First-principles data

[r2SCAN+rVV10] AuBO₃ (space group P2₁/c, monoclinic): EFG asymmetry parameter η at the B site = 0.50
[DFT-r2SCAN] NiLi₂P₂ (space group P4/mbm, tetragonal): EFG asymmetry parameter η at the P site = 0.57
[r2SCAN+U] Ti₄Mn₃LaO₁₂ (space group Im3̄, cubic): EFG asymmetry parameter η at the Ti site = 0.00, magnitude of e²qQ/h at the Ti site = 11.3 MHz, highest ν_NQR(Ti) = 2.42 MHz, V_zz(O) = -1.02 ×10²¹ V/m², EFG asymmetry parameter η at the O site = 0.36, magnitude of e²qQ/h at the O site = 0.630 MHz
[r2SCAN+rVV10] Ta₄GaTe₄Se₄ (space group F4̄3m, cubic): EFG asymmetry parameter η at the Te site = 0.00, V_zz(Se) = 0.10 ×10²¹ V/m², EFG asymmetry parameter η at the Se site = 0.00
[DFT-r2SCAN] Al₃Ir₂NiZrHf₂ (space group Amm2, orthorhombic): EFG asymmetry parameter η at the Hf site = 0.10, V_zz(Zr) = 6.80 ×10²¹ V/m², EFG asymmetry parameter η at the Zr site = 0.26
[DFT-r2SCAN] K4PaTa3O12 (space group Im-3m): EFG asymmetry parameter η at the Ta site = 0.00, magnitude of e²qQ/h at the Ta site = 2013 MHz, highest ν_NQR(Ta) = 431 MHz
[DFT-r2SCAN] RhCrNb₂ (space group P4/mmm, tetragonal): EFG asymmetry parameter η at the Rh site = 0.00
[DFT-r2SCAN] Al₄Au₃TiLa₂ (space group P4̄m2, tetragonal): EFG asymmetry parameter η at the La site = 1, magnitude of e²qQ/h at the La site = 29.9 MHz, highest ν_NQR(La) = 5.72 MHz, V_zz(Ti) = -2.83 ×10²¹ V/m², EFG asymmetry parameter η at the Ti site = 0.00
[DFT-r2SCAN] TaPt9Sn2 (space group P4/mmm): EFG asymmetry parameter η at the Ta site = 0.00, V_zz(Sn) = 1.44 ×10²¹ V/m², EFG asymmetry parameter η at the Sn site = 0.00
[DFT-r2SCAN] AuRhTa₂ (space group P4/mmm, tetragonal): EFG asymmetry parameter η at the Ta site = 0.00
[DFT-r2SCAN] Sn₄AuAg (space group I4̄m2, tetragonal): EFG asymmetry parameter η at the Ag site = 0.00
[DFT-r2SCAN] SrPd2SbAs (space group I4/mmm): EFG asymmetry parameter η at the As site = 0.00, magnitude of e²qQ/h at the As site = 85.0 MHz, highest ν_NQR(As) = 42.5 MHz
[DFT-r2SCAN] HfAuN (space group I4/mmm, tetragonal): EFG asymmetry parameter η at the Hf site = 0.00, V_zz(N) = 0.86 ×10²¹ V/m², EFG asymmetry parameter η at the N site = 0.00
[DFT-r2SCAN] PtCoY₂ (space group Amm2, orthorhombic): EFG asymmetry parameter η at the Co site = 0.46
[DFT-r2SCAN] Y₂AsP (space group R3̄m, rhombohedral): EFG asymmetry parameter η at the P site = 0.00
[DFT-r2SCAN] spinel Al₂HgS₄: EFG asymmetry parameter η at the S site = 0.00, magnitude of e²qQ/h at the S site = 5.83 MHz, highest ν_NQR(S) = 2.91 MHz
[r2SCAN+rVV10] LaIrIn2Bi (space group P4/mmm): EFG asymmetry parameter η at the La site = 0.00, V_zz(In) = -42.2 ×10²¹ V/m², EFG asymmetry parameter η at the In site = 0.11
[DFT-r2SCAN] Ir₃CoCr₄ (space group I4/mmm, tetragonal): EFG asymmetry parameter η at the Cr site = 0.90, magnitude of e²qQ/h at the Cr site = 3.33 MHz, highest ν_NQR(Cr) = 1.87 MHz, V_zz(Co) = -3.75 ×10²¹ V/m²
[r2SCAN+U] NpZnBa₂O₆ (space group Fm3̄m, cubic): EFG asymmetry parameter η at the O site = 0.00, magnitude of e²qQ/h at the O site = 2.40 MHz, highest ν_NQR(O) = 0.721 MHz
[r2SCAN+rVV10] Ba₂S (space group P4₂/mnm, tetragonal): EFG asymmetry parameter η at the Ba site = 0.05, EFG asymmetry parameter η at the S site = 0.49
[DFT-r2SCAN] LiVTe2 (space group C2/m): EFG asymmetry parameter η at the Te site = 0.92
[DFT-r2SCAN] Hf2AuAl (space group P4/mmm): EFG asymmetry parameter η at the Hf site = 0.00, V_zz(Al) = -2.68 ×10²¹ V/m², EFG asymmetry parameter η at the Al site = 0.00
[DFT-r2SCAN] La2NiIr3 (space group R-3m): EFG asymmetry parameter η at the La site = 0.00, V_zz(Ni) = -1.50 ×10²¹ V/m², EFG asymmetry parameter η at the Ni site = 0.00
[DFT-r2SCAN] OsGd₂NaO₆ (space group P2₁/c, monoclinic): EFG asymmetry parameter η at the Na site = 1, magnitude of e²qQ/h at the Na site = 1.31 MHz, highest ν_NQR(Na) = 0.753 MHz, V_zz(Gd) = -18.6 ×10²¹ V/m², EFG asymmetry parameter η at the Gd site = 0.75